DFT results

* AlNiTe2Br2 in P-1: PBEsol+DMFT electronic specific heat coefficient 6.984 mJ/(mol K²)
* RhMg2Li in Fm-3m, cubic: r²SCAN E_hull 0.0 meV per atom, atomisation energy per atom 2.97 eV per atom, Fermi-level density of states 0.33 per eV per atom, bare Sommerfeld coefficient 3.08 mJ/(mol K²), density 4.13 g cm⁻³
* Au2Sn in I4/mmm: GGA-PBEsol lowest zone-centre optic mode frequency (negative when imaginary) 74.36 cm⁻¹, direction-averaged CLTE at 300 K 21.64 ppm/K, linear thermal expansion coefficient perpendicular to the c axis at 300 K 27.03 ppm/K, αc at 300 K 10.86 ppm/K, average Grüneisen parameter at 300 K 3.262, CP(T = 300 K) 79.02 J/(mol K)
* Mn5VTi4 in P4/mmm, tetragonal: r²SCAN E_hull 1 meV per atom, atomisation energy per atom 4.10 eV per atom, Fermi-level density of states 0.75 per eV per atom, bare Sommerfeld coefficient 17.7 mJ/(mol K²), density 6.27 g cm⁻³
* Hf2FeSi2 in P4/mbm: r²SCAN E_hull 49 meV per atom, atomisation energy per atom 6.05 eV per atom, Fermi-level density of states 0.33 per eV per atom, bare Sommerfeld coefficient 3.90 mJ/(mol K²), density 9.83 g cm⁻³, E_form (SOC) -0.706 eV per atom
* Au8Al3 with Sn on 6 of 12 Al sites: r²SCAN (remark: it fails the test of stability) relative volume of formation -0.12 %, heat of formation (ΔH_form) -0.1458 eV/atom, signed distance to the convex hull of competing phases (negative if stable) 0.0515 eV/atom
* Zn4Ag2Mn in Cmmm, orthorhombic: r²SCAN E_hull 62 meV per atom, atomisation energy per atom 2.13 eV per atom, Fermi-level density of states 0.34 per eV per atom, bare Sommerfeld coefficient 5.60 mJ/(mol K²), density 8.26 g cm⁻³
* Cu3Pt12W in P4/mmm, tetragonal: r²SCAN E_hull 29 meV per atom, atomisation energy per atom 5.67 eV per atom, Fermi-level density of states 0.77 per eV per atom, bare Sommerfeld coefficient 29.1 mJ/(mol K²), density 19.25 g cm⁻³, E_form (SOC) -0.162 eV per atom